{"compound": "Pt7Sn", "space_group": "Fm-3m", "method": "GFN1-xTB (tight binding)", "unit-cell volume [Å³]": 532.6, "number of formula units Z": 4}
{"compound": "B3 aluminum phosphide", "method": "DFT (PBEsol)", "unit-cell volume [Å³]": 163.7, "number of formula units Z": 4}
{"compound": "OSSn", "space_group": "P3m1, #156", "method": "rev-vdW-DF2", "unit-cell volume (Z = 1) [Å³]": 53.77, "volume per atom [Å³]": 17.92}
{"compound": "I2La2Pb", "space_group": "P-3m1, #164", "method": "r2SCAN+rVV10", "unit-cell volume (5 atoms) [Å³]": 203.1}